DFT results

Cd2OS [I-42d] by DFT (r2SCAN) => B/G 4.93, longitudinal speed of sound 4.30 km/s, transverse speed of sound 1.72 km/s, mean sound velocity vm 1.94 km/s, Debye temperature θD 212 K, theoretical minimum κL 0.58 W/m-K
Ba2Ni5Ge4 [C2/m] by DFT (r2SCAN) => mean Bader charge on barium atoms 1.25 e, mean Bader charge on nickel atoms -0.23 e, mean Bader charge on germanium atoms -0.34 e
La7Ni5In6Ge3 [P-6] by DFT (r2SCAN) => Ge 4p PDOS at EF (states/eV/Ge atom) 0.25
Im-3 IrAs3(100) on Fd-3m Si(100) by r2SCAN+rVV10 with HSE06 band edges => valence-band offset (film minus the substrate) 0.877 eV, conduction-band offset (film minus the substrate) 0.489 eV